Computed values

Task: estimate the r2SCAN result for Y3PdSn3 (space group No. 12).
Answer: g(E_F) 0.45 per eV per atom

Task: estimate the r2SCAN+SOC result for CdSn2O2Br2 (space group No. 12).
Answer: spin-orbit-induced spin splitting in the valence band 0.00 meV, spin-splitting parameter α of the valence band 0.00 eV Å, conduction band spin-splitting energy 0.00 meV and coefficient α of the linear-in-k spin splitting in the conduction band 0.00 eV Å

Task: estimate the r2SCAN result for the O 1s core level of Hf3GeO8 (space group I-42m) (reference: IrO2, in space group 136).
Answer: binding energy with respect to the top of the valence band 528.24 eV, XPS chemical shift -1.76 eV, initial-state BE shift -3.49 eV and relaxation contribution to the binding energy shift 1.73 eV

Q: What does r2SCAN give for SrAl2(P2O7)2 (space group No. 2)?
A: The electron density-of-states effective mass is 0.64 m₀, the conduction-band effective DOS at 300 K is 1.3e+19 cm^-3, the gap to the next-higher conduction band is 1.50 eV, the effective mass of a hole (m*_h) is 6.7 m₀, the hole density-of-states effective mass is 9.0 m₀ and the N_v at 300 K is 6.8e+20 cm^-3.

Q: What does r2SCAN give for Sr3Pt7Al2 (space group No. 166)?
A: The V_zz(Al) is -3.02 ×10²¹ V/m², the Al quadrupolar asymmetry parameter η_Q is 0.00, the magnitude of the Al quadrupole coupling constant is 10.7 MHz and the frequency of the uppermost Al NQR line is 3.21 MHz.

Task: estimate the r2SCAN result for MgPd2 (space group No. 62).
Answer: electrical resistivity at 300 K 4.9 micro-ohm cm

Task: estimate the r2SCAN result for Ni8PtSi4B2 (space group No. 121).
Answer: N(E_F) with SOC 0.33 per eV per atom and cohesion energy calculated with SO coupling 5.34 eV per atom

Q: What does r2SCAN give for PbO2 (space group No. 12) (300 K)?
A: The median group speed of heat-carrying modes in the direction of poorest heat conduction is 1.2 km/s and the median τ_ph (heat carriers, lowest-κ direction) is 20 ps.

Task: estimate the r2SCAN result for BaO3 (space group No. 41).
Answer: mean atomic volume 16.8 Å^3/atom

Task: estimate the r2SCAN+U result for KFeF3 (space group No. 65).
Answer: bulk modulus K 78 GPa

Task: estimate the SevenNet-0 (machine-learned potential) result for Ba2MgTe2F2 (space group No. 115).
Answer: C44 17.50 GPa, polycrystalline Poisson's ratio ν (Hill average) 0.316, longitudinal wave speed c_L in a polycrystal 3.489 km/s, transverse wave speed c_T in a polycrystalline solid 1.810 km/s and θ_D from elastic constants 196.5 K

Q: What does r2SCAN+rVV10 give for Zn2(TeO3)Cl2 (space group No. 56)?
A: The hole density-of-states effective mass is 3.6 m₀, the N_v at 300 K is 1.7e+20 cm^-3 and the energy spacing of the two uppermost valence bands is 0.00 eV.

Task: estimate the r2SCAN+rVV10 result for C4H6Cl4N2Te (space group No. 2).
Answer: hole effective mass at 4° from the normal to the bc plane 6.1 m₀, m_h* (15° from c) 8.4 m₀ and effective hole mass along a direction 15 degrees from the crystallographic b axis 28 m₀

Task: estimate the r2SCAN+rVV10 result for AgHgCl4 (space group No. 14) (300 K).
Answer: phononic part of the thermal conductivity 1.0 W m⁻¹ K⁻¹, κ_lat without phonon-isotope scattering 1.1 W m⁻¹ K⁻¹, lattice thermal conductivity at a grain size of 100 nm 0.96 W m⁻¹ K⁻¹, lattice thermal diffusivity α_L 0.68 mm²/s, ρc_v 1.55 MJ/(m³ K) and anharmonic linewidth/frequency (heat-capacity-weighted, %) 6.2

Task: estimate the r2SCAN result for eta-AuSn4 (space group No. 68) (uniaxially strained by -0.8% along [100]).
Answer: calculated VBM–CBM gap 0.00 eV

Task: estimate the r2SCAN result for Al4SnS7 (space group No. 7) (600 K).
Answer: ω at 50% κ_ph accumulation (100 nm grains) 37 cm-1 and ω at 90% κ_ph accumulation (100 nm grains) 293 cm-1